Calculated properties

* B₄SbP₃ (P4̄3m): PBEsol+D3(BJ) (remark: doubtful: it includes the strain energy of another functional's geometry) enthalpy of mixing ΔH_mix from the F4̄3m end members BP and BSb 105.3 meV per atom